CuAl4GaO8 (R3m, No. 160) by GGA-PBEsol → cell volume V (hexagonal axes, 42 atoms) 397.3 Å³